Simulation summary

Within DFT-HSE06, KCaCO3F (space group P-6m2) is found to have a unit-cell volume (Z = 1) of 101.7 Å³.
tetragonal strontium hafnium oxide (space group I4/mcm) was studied in DFT-PBEsol, where its cell volume (20 atoms) equals 268.7 Å³ and its volume per atom equals 13.44 Å³.
Within DFT-PBEsol, MgCdHg2S4 (space group Pm) is found to have a unit cell volume of 195.7 Å³, a number of formula units Z of 1 and a volume per atom of 24.46 Å³.
Within DFT-PBEsol, InGaN2 (space group Pmn21) is found to have a conventional cell volume of 107.9 Å³ and a number of atoms in the cell of 8.
beta-gallium(II) selenide (space group P63/mmc) was studied in PBE+D3(BJ), where its unit-cell volume (Z = 4) equals 197.2 Å³.
Within DFT-PBE, BeV2Zn3 (space group P63/mmc) is found to have a conventional cell volume of 154.9 Å³ and a number of formula units Z of 2.
MnSn2TaO8 (space group Imm2) was studied in DFT-r2SCAN, where its volume of the conventional unit cell (Z = 4) equals 558.2 Å³.
SrPd5 (space group P6/mmm) was studied in DFT-r2SCAN, where its unit-cell volume equals 111.3 Å³, its number of atoms in the cell equals 6 and its volume per atom equals 18.55 Å³.
cristobalite-type BPO4 (space group I-4) was studied in DFT-r2SCAN, where its cell volume equals 126.1 Å³ and its number of formula units Z equals 2.
Within DFT-r2SCAN, Ti7VN8 (space group Fm-3m) is found to have a conventional cell volume (64 atoms) of 603.5 Å³.
Tb2Al3Ge4 (space group Cmce) was studied in DFT-r2SCAN, where its unit cell volume equals 691.2 Å³, its number of formula units Z equals 4 and its volume per atom equals 19.20 Å³.
Within DFT-PBEsol, SnPbS2 (space group Pmmm) is found to have a unit cell volume of 296.4 Å³ and a number of formula units Z of 3.
Within DFT-PBEsol, LaLu3Co2Sn5 (space group Cm) is found to have a cell volume V (22 atoms) of 492.8 Å³.
NiAl3O4(OH)4 (space group Pmn21) was studied in r2SCAN+U, where its cell volume V equals 238.1 Å³ and its number of formula units Z equals 2.
Within DFT-PBEsol, Ti4NbMo3C4 (space group R3m) is found to have a conventional cell volume (hexagonal axes) of 454.5 Å³, a number of formula units Z of 3 and a volume per atom of 12.62 Å³.
Within DFT-r2SCAN, Co5Si6 (space group Immm) is found to have a volume of the conventional unit cell (22 atoms) of 241.2 Å³.
Sr3Bi2Se6 (space group R-3m) was studied in r2SCAN+D3(BJ), where its volume of the unit cell (hexagonal axes, 33 atoms) equals 981.7 Å³.
Cu3Sb (space group I4/mmm) was studied in vdW-DF-cx, where its cell volume V (8 atoms) equals 115.7 Å³.
Within r2SCANh, RbTlGe2Te3 (space group P213) is found to have a volume of the unit cell (28 atoms) of 1044 Å³.
Sc3ZrN4 (space group Cmmm) was studied in MACE-MPA-0 (machine-learned potential), where its volume of the unit cell equals 186.2 Å³, its number of atoms in the cell equals 16 and its volume per atom equals 11.63 Å³.
YCoIrB2 (space group F222) was studied in DFT-PBE, where its volume of the conventional unit cell (40 atoms) equals 538.0 Å³.
Within DFT-PBEsol, Al4As3Sb (space group P3m1) is found to have a unit cell volume of 195.5 Å³ and a number of formula units Z of 1.
Cd2SnSe4 (space group Imma) was studied in r2SCAN+rVV10, where its volume of the conventional unit cell equals 740.0 Å³ and its number of formula units Z equals 4.
MgCo2O4 (magnesium cobaltite) (space group Pnma) was studied in DFT-r2SCAN, where its unit cell volume equals 237.2 Å³, its number of atoms in the cell equals 28 and its volume per atom equals 8.470 Å³.
AlRuO3 (space group Pc) was studied in DFT-r2SCAN, where its cell volume (Z = 16) equals 769.6 Å³.
Within DFT-r2SCAN, ZnGeAs2 (zinc germanium diarsenide) (space group R3m) is found to have a unit-cell volume (hexagonal axes) of 273.1 Å³ and a number of formula units Z of 3.
Within PET-OMAD-S (machine-learned potential), Sn3Sb2Te6 (space group C2/m) is found to have a cell volume V (22 atoms) of 695.4 Å³ and a volume per atom of 31.61 Å³.
Within DFT-r2SCAN, SrPd (space group Cmcm) is found to have a cell volume of 217.1 Å³ and a number of atoms in the cell of 8.
Mg3In (space group P63/mmc) was studied in DFT-r2SCAN, where its unit cell volume (Z = 2) equals 176.7 Å³.
PdAuCuSn2 (space group P3m1) was studied in PET-OMAD-S (machine-learned potential), where its cell volume equals 186.2 Å³ and its number of formula units Z equals 2.
Within DFT-PBE, B33 nickel titanium is found to have a cell volume V of 110.5 Å³ and a number of atoms in the cell of 8.
Within DFT-r2SCAN, NaY(CO3)2 (sodium yttrium double carbonate) (space group P-4m2) is found to have a unit-cell volume of 178.2 Å³ and a number of atoms in the cell of 10.